Simulation summary

Boltzmann equation in r2SCAN+U run on monoclinic Cu₂Mg(PO₄)₂ (P2₁/c), temperature: 300 (remark: without scattering by spins) finished: average lattice thermal conductivity at 300 K (r2SCAN+U) = 2.31 W/(m K), r2SCAN+U BTE phonon thermal conductivity κph in the direction of poorest heat conduction at 300 K = 1.97 W/(m K), ratio of maximum to minimum directional lattice thermal conductivity at 300 K from the Boltzmann transport equation with r2SCAN+U = 1.36
Boltzmann equation in r2SCAN+U run on triclinic BiNiO₃ (P1̄), temperature: 300 (remark: without scattering by spins) finished: average lattice thermal conductivity at 300 K (r2SCAN+U) = 3.23 W/(m K), r2SCAN+U BTE phonon thermal conductivity κph in the direction of poorest heat conduction at 300 K = 2.66 W/(m K), ratio of maximum to minimum directional lattice thermal conductivity at 300 K from the Boltzmann transport equation with r2SCAN+U = 1.47
Boltzmann equation in r2SCAN+U run on Mg2VO3 (I4/mmm), temperature: 300 (remark: without scattering by spins) finished: average lattice thermal conductivity at 300 K (r2SCAN+U) = 34.73 W/(m K), r2SCAN+U BTE phonon thermal conductivity κph in the direction of poorest heat conduction at 300 K = 23.11 W/(m K), ratio of maximum to minimum directional lattice thermal conductivity at 300 K from the Boltzmann transport equation with r2SCAN+U = 1.75